Simulation summary

r2SCAN run on Sr10N5BrCl4 (space group R-3m) finished: average Bader volume of Sr = 19.0 Å³, average Bader volume of N = 22.7 Å³, average Bader volume of Br = 36.0 Å³, average Bader volume of Cl = 31.7 Å³
r2SCAN+rVV10 run on C18H20N4 (space group P-1) finished: average Bader volume of C = 9.2 Å³, average Bader volume of H = 6.6 Å³, average Bader volume of N = 16.2 Å³
r2SCAN+rVV10 run on TmNa3I6 (space group C2) finished: average Bader volume of Na = 10.0 Å³, average Bader volume of Tm = 15.9 Å³, average Bader volume of I = 53.3 Å³
r2SCAN+rVV10 run on Hg3Nb2(SO4)F10 (space group Fdd2) finished: average Bader volume of Hg = 25.8 Å³, average Bader volume of Nb = 8.6 Å³, average Bader volume of S = 3.4 Å³, average Bader volume of O = 15.0 Å³, average Bader volume of F = 15.3 Å³